First-principles data

HSE06 hybrid DFT predicts that Nb$_{4}$AsP$_{3}$ in Pmm2 has a theoretical E$_{g}$ of 0.0 eV. HSE06 hybrid DFT predicts that CsAgMoS$_{4}$ in I$\bar{4}$ has a theoretical E$_{g}$ of 2.3 eV. HSE06 hybrid DFT gives CsBaSbF$_{6}$ in P3 a theoretical E$_{g}$ of 6.3 eV. r2SCAN meta-GGA gives MgIr$_{2}$Sn$_{2}$ in Pmmn a theoretical E$_{g}$ of 0.0 eV. r2SCAN0 predicts that orthorhombic SiSe2 in Ibam has a theoretical E$_{g}$ of 3.6 eV. When SiSe2 (phase not stated) is measured, the band gap is 2.4 eV. HSE06 hybrid DFT predicts that Sr$_{6}$Sn$_{2}$Si in P$\bar{6}$2m has a theoretical E$_{g}$ of 0.0 eV. HSE06 hybrid DFT predicts that Rb2TcBr2Cl4 in I4/mmm has a theoretical E$_{g}$ of 3.1 eV. HSE06 hybrid DFT gives 3R-copper indium oxide a theoretical E$_{g}$ of 1.7 eV. HSE06 hybrid DFT gives Mo$_{2}$GeSn in R$\bar{3}$m a theoretical E$_{g}$ of 0.0 eV. DFT-LDA gives Ti$_{6}$In$_{2}$P in P$\bar{6}$2m a theoretical E$_{g}$ of 0.0 eV. HSE06 hybrid DFT predicts that BeZnSiGeAs$_{4}$ in P1 has a theoretical E$_{g}$ of 1.5 eV. BLYP gives ScZrRhCu in F-43m (+0.75% biaxial strain in the (001) plane) a theoretical E$_{g}$ of 0.0 eV. HSE06 hybrid DFT predicts that Ba$_{2}$SnS$_{4}$ in Pna2$_{1}$ has a theoretical E$_{g}$ of 3.5 eV. HSE06 hybrid DFT gives davidlloydite (Zn$_{3}$(AsO$_{4}$)$_{2}$·4H$_{2}$O) a theoretical E$_{g}$ of 5.2 eV. HSE06+D3(BJ) gives InGaAl4Te6 in Cm a theoretical E$_{g}$ of 1.7 eV. HSE06 hybrid DFT gives Ca$_{2}$TiSnPN$_{3}$ in Pm (+1.2% equibiaxial strain in (001)) a theoretical E$_{g}$ of 0.9 eV.